Simulation summary

* orthorhombic AgCa₃Pt₂ (Cmmm): r2SCAN interband ε2 at 3 eV 5.9, interband ε2 at 5 eV 4.1
* tetragonal Hf₂In₃ (P4/m): r2SCAN interband ε2 at 3 eV 19, interband ε2 at 5 eV 10
* Ba2Pd2Al3 (C2/m): r2SCAN interband ε2 at 3 eV 9.0, interband ε2 at 5 eV 4.8
* tetragonal GaRhSrZn₂ (P4/mmm): r2SCAN interband ε2 at 0.5 eV 2.7, interband ε2 at 0.75 eV 2.6, interband ε2 at 1 eV 5.5, interband ε2 at 1.25 eV 8.5, interband ε2 at 1.5 eV 9.7, interband ε2 at 2 eV 12
* Ga2Sn2Bi (P4/mbm): r2SCAN+rVV10 interband ε2 at 0.5 eV 262, interband ε2 at 0.75 eV 178, interband ε2 at 1 eV 112, interband ε2 at 1.25 eV 66, interband ε2 at 1.5 eV 45, interband ε2 at 2 eV 21
* cubic CaLa₃P₄ (Pm3̄m): r2SCAN+rVV10 interband ε2 at 3 eV 5.2, interband ε2 at 5 eV 7.1
* rhombohedral Al₂GaMgPd₄ (R3̄m): r2SCAN interband ε2 at 0.5 eV 49, interband ε2 at 0.75 eV 26, interband ε2 at 1 eV 8.1, interband ε2 at 1.25 eV 3.6, interband ε2 at 1.5 eV 2.1, interband ε2 at 2 eV 1.9
* monoclinic Ge₃La₂PPt₄ (Pm): r2SCAN interband ε2 at 3 eV 10, interband ε2 at 5 eV 8.1
* orthorhombic Rh₂Ti₂Zn (Immm): r2SCAN interband ε2 at 3 eV 25, interband ε2 at 5 eV 11
* cubic LuNaO₈Pd₆ (Pm3̄): r2SCAN interband ε2 at 0.5 eV 14, interband ε2 at 0.75 eV 6.9, interband ε2 at 1 eV 6.9, interband ε2 at 1.25 eV 13, interband ε2 at 1.5 eV 11, interband ε2 at 2 eV 12
* orthorhombic B₂MoTi (Amm2): r2SCAN interband ε2 at 3 eV 14, interband ε2 at 5 eV 13
* Mn2AsO6 (P42/mnm): r2SCAN+U interband ε2 at 3 eV 2.5, interband ε2 at 5 eV 5.1
* tetragonal AlCuGe₂Sr (I4̄m2): r2SCAN interband ε2 at 0.5 eV 22, interband ε2 at 0.75 eV 17, interband ε2 at 1 eV 17, interband ε2 at 1.25 eV 17, interband ε2 at 1.5 eV 20, interband ε2 at 2 eV 19
* trigonal Au₃ScZn₂ (P3̄m1): r2SCAN interband ε2 at 3 eV 9.8, interband ε2 at 5 eV 7.3
* tetragonal Ag₃SnY₄ (I4/mmm): r2SCAN interband ε2 at 0.5 eV 68, interband ε2 at 0.75 eV 24, interband ε2 at 1 eV 18, interband ε2 at 1.25 eV 20, interband ε2 at 1.5 eV 17, interband ε2 at 2 eV 13
* rhombohedral Mg₅Rh₂ (R3̄m): r2SCAN interband ε2 at 0.5 eV 28, interband ε2 at 0.75 eV 53, interband ε2 at 1 eV 30, interband ε2 at 1.25 eV 27, interband ε2 at 1.5 eV 22, interband ε2 at 2 eV 14
* L21 Cu₂ErIn: r2SCAN interband ε2 at 3 eV 14, interband ε2 at 5 eV 9.1
* rhombohedral La₃Y₂ (R3̄m): r2SCAN interband ε2 at 3 eV 9.2, interband ε2 at 5 eV 3.0
* orthorhombic P₄TeY₅ (Immm): r2SCAN interband ε2 at 3 eV 9.2, interband ε2 at 5 eV 9.1
* orthorhombic Au₄InMg (Cmmm): r2SCAN interband ε2 at 3 eV 6.7, interband ε2 at 5 eV 4.3
* tetragonal GaInMg₆ (P4/mmm): r2SCAN interband ε2 at 0.5 eV 55, interband ε2 at 0.75 eV 29, interband ε2 at 1 eV 41, interband ε2 at 1.25 eV 57, interband ε2 at 1.5 eV 36, interband ε2 at 2 eV 16
* BaSrCuGe3 (Fmmm): r2SCAN interband ε2 at 3 eV 13, interband ε2 at 5 eV 6.5
* tetragonal Ca₂CuSi₃Zn₄ (P4̄m2): r2SCAN interband ε2 at 3 eV 19, interband ε2 at 5 eV 8.3
* Ti2IrPt (Cmmm): r2SCAN interband ε2 at 3 eV 20, interband ε2 at 5 eV 12